crystal & space group & case & experimental value & functional & remark & result \\
\hline
chalcopyrite AgInS2 & I-42d & (101) surface & - & r2SCAN & - & surface energy per unit area 0.43 J m⁻² \\
Fm-3m Pt(100) on Cmcm SnSe(010) & - & - & - & r²SCAN+rVV10 & this method failed a lab check: work of separation & work of separation per unit area 2.03 J m⁻² \\
orthorhombic ordered YMg$_{0.25}$Zn$_{0.75}$ & Pmmm & (010) face, Y$_2$Zn$_2$-terminated, with Y$_2$MgZn beneath & - & r2SCAN & - & vacuum work function 3.44 eV \\
CaMg2Au2Ga2 & R-3m & - & - & r2SCAN & - & 5d orbital population per Au atom (occupied states) 9.7; Au 5d-band center vs. E$_F$ (occupied states) -5.33 eV; 4s orbital population per Ga atom (occupied states) 1.6; Ga 4s-band center vs. E$_F$ (occupied states) -6.43 eV; 4p orbital population per Ga atom (occupied states) 3.0; Ga 4p-band center vs. E$_F$ (occupied states) -2.61 eV \\
orthorhombic Ca$_2$Cu$_3$Zn & Fmmm & - & - & r2SCAN & - & volume-normalised absorption cross-section of a small spherical particle in water over 400–700 nm 26 μm²/μm³; volume-normalised absorption cross-section of a small spherical particle in water over 700–1350 nm 8.3 μm²/μm³ \\
SrThBr6 & R-3 & - & - & PET-MAD-S 1.6 (machine-learned potential) & - & frequency of the lowest Γ-point optical mode (negative values denote imaginary frequencies) 39.09 cm⁻¹ \\
orthorhombic LaNi$_4$Pd & Cmmm & - & - & r2SCAN & - & Im ε$_{inter}$ at ħω = 0.5 eV 56; Im ε$_{inter}$ at ħω = 0.75 eV 43; Im ε$_{inter}$ at ħω = 1 eV 39; Im ε$_{inter}$ at ħω = 1.25 eV 34; Im ε$_{inter}$ at ħω = 1.5 eV 29; Im ε$_{inter}$ at ħω = 2 eV 22 \\
wurtzite MnTe & P63mc & +1% biaxial strain in the (10-10) plane & unstrained MnTe (NiAs type, P63/mmc): ordered moment = 5 μB (for Mn) & LAK & not the ground state & maximum spin magnetic moment on a single atom 4.453 μ_B \\
tetragonal In$_2$NpCl$_6$ & P4$_2$/mnm & - & - & r²SCAN+rVV10 & - & average volume per atom 34.7 Å3/atom \\
trigonal ordered InSe$_{0.5}$S$_{0.5}$ & P3m1 & - & - & r²SCAN+rVV10 shifted to the HSE06 gap & - & theoretical absorption onset energy minus bandgap 1.07 eV; photon energy at which the direct absorption coefficient reaches 10 μm⁻¹ 2.28 eV; α$_{dir}$(589 nm) 0.96 per μm; ideal solar cell efficiency for a 0.5 μm thick absorber with direct absorption only 8.4 % \\
tetragonal Sc$_4$Mn$_4$PbSi$_3$ & I4mm & spins ferromagnetic & - & PBEsol & - & average volume per atom 16.6 Å3/atom \\
tetragonal SrZn$_{12}$ & I4/mmm & - & - & r2SCAN & - & net spin moment 0.00 μB/atom \\
AlN & - & - & band gap = 6.28 eV (hexagonal, 0 K) & BEEF-vdW & - & theoretical band gap 4.24 eV \\
monoclinic La$_6$IrPt$_2$Br$_3$ & C2/m & - & - & r²SCAN+rVV10 & - & wavelength of the reflectance dip 490 nm; reflectivity at the dip wavelength 24 % \\
cubic NiAlCr$_4$S$_8$ & F$\bar{4}$3m & - & - & r2SCAN & - & Al NQCC (absolute value) 1.43 MHz; highest-frequency Al NQR line 0.428 MHz; principal EFG component V$_{zz}$ at the Cr site -0.58 ×10²¹ V/m²; asymmetry parameter of the electric field gradient at Cr 0.24; Cr NQCC (absolute value) 2.10 MHz; highest-frequency Cr NQR line 1.06 MHz \\
AlBiPt₂Zr₂ & #122 & - & - & r2SCAN & signs depend on the cell's orientation & piezoelectric charge coefficient d14 -1.0 pC/N; piezoelectric charge coefficient d36 0.4 pC/N \\
Fe3Pd8 & C2/m & - & - & r2SCAN & - & largest site-resolved magnetic moment 3.52 μ_B; magnetisation μ$_{0M}$ 0.90 T; magnitude of the spin polarisation of the Fermi-level density of states 50 %; energy advantage of parallel spin alignment over the best alternative arrangement 40 meV per magnetic atom \\
monoclinic W$_3$N$_5$ & Cm & - & - & r2SCAN & - & enthalpy of formation -0.49 eV/atom \\
Yb2O2(CN2) & P-3m1 & - & - & r2SCAN & - & N$_v$ at room temperature 1.9e+20 cm^-3; energy offset ΔE to the next same-spin valence band 0.00 eV; energy separation between the spin-up and spin-down valence-band maxima 0.25 eV \\
rhombohedral Pt$_3$Te$_2$ & R32 & - & - & r²SCAN+DMFT at 600 K with a fixed double counting, paramagnetic & - & PM-state E$_{gap}$ (DMFT) 0.0 eV; effective mass enhancement from dynamical mean-field theory 1.05; DMFT-calculated electronic heat capacity coefficient per f.u. 3.9 mJ/(mol K²); DMFT local moment μ$_{loc}$ (instantaneous) 0.880 μ_B \\
orthorhombic La$_3$NiSn$_2$ & Pnma & - & - & r2SCAN & - & first-neighbor distance r(Ni–Sn) 2.75 Å; first-neighbor distance r(La–Ni) 3.04 Å \\
rhombohedral Mg$_2$Ni$_3$Al & R$\bar{3}$m & - & - & r2SCAN & - & elastic modulus c$_{11}$ 228 GPa; elastic modulus c$_{12}$ 68.1 GPa; elastic modulus c$_{13}$ 67.6 GPa; elastic modulus c$_{33}$ 241 GPa; elastic modulus c$_{44}$ 64.0 GPa; elastic modulus c$_{14}$ 13.3 GPa \\
Li2GeO3 & Cmc21 & - & - & r2SCAN & - & elastic modulus c$_{44}$ 56.0 GPa; elastic modulus c$_{55}$ 46.6 GPa; elastic modulus c$_{66}$ 37.9 GPa \\
tetragonal Mg$_4$CuGa & I422 & -1.5% biaxial strain in the (100) plane & - & r2SCAN & - & average volume per atom 18.7 Å3/atom \\
trigonal MgHg$_2$SeTe$_2$ & P3m1 & - & - & PET-OMat-S (machine-learned potential) & without LO-TO splitting & top zone-centre optical mode 245 cm⁻¹ \\
C3H4AgN3 & Pna21 & - & - & r²SCAN+rVV10 and r²SCAN & - & max. longitudinal piezo coefficient e 0.16 C/m²; hydrostatic d coefficient magnitude 2.2 pC/N; max. thickness-mode k² 1.6 %; maximum e$_{31}$,f 0.21 C/m²; highest figure of merit for piezoelectric energy harvesting 1.3 GPa \\
triclinic BaPd(IO$_3$)$_4$ & P1 & holes & - & r²SCAN with spin–orbit coupling & The holes are so heavy that they may hop rather than move in bands, which the calculation assumes & peak τ-scaled power factor σS²/τ at room temperature 4.0 ×10¹⁰ W/(m K² s); peak τ-scaled power factor σS²/τ at 600 K 3.3 ×10¹⁰ W/(m K² s); peak τ-scaled power factor σS²/τ at 900 K 2.5 ×10¹⁰ W/(m K² s) \\
Fe2(OH)3Cl & C2/m & - & - & r²SCAN+U & - & Weiss temperature θ$_W$ -17 K \\
CuPt-ordered GaAs$_{0.5}$P$_{0.5}$ & - & oxygen-on-arsenic substitution, in the growth that favours it most & - & r²SCAN with HSE06 band edges & further charges may be stable & defect formation energy of the +1 charge state for E$_F$ at the valence band edge 1.44 eV; defect formation energy of the 0 charge state for E$_F$ at the valence band edge 2.53 eV; defect formation energy of the -1 charge state for E$_F$ at the valence band edge 3.47 eV; defect formation energy of the -2 charge state for E$_F$ at the valence band edge 5.59 eV; defect formation energy of the -3 charge state for E$_F$ at the valence band edge 7.33 eV \\
cubic perovskite TlMnF$_3$ & - & - & - & r2SCAN & - & net spin moment 0.00 μB/atom \\
orthorhombic Sr$_2$Ni$_3$Si$_2$ & Pmma & - & - & r2SCAN & - & volume-normalised absorption cross-section of a small spherical particle in water over 400–700 nm 26 μm²/μm³; volume-normalised absorption cross-section of a small spherical particle in water over 700–1350 nm 5.5 μm²/μm³ \\
tetragonal Ba$_5$Hf$_4$S$_{13}$ & I4/mmm & (100) face, Ba$_5$Hf$_4$S$_{13}$-terminated, with Ba$_5$Hf$_4$S$_{13}$ beneath & - & r²SCAN+rVV10 & - & energy of occupied surface states above the valence band maximum 0.71 eV; average surface stress (f$_{xx}$ + f$_{yy}$)/2 (positive in tension) 0.9 N/m \\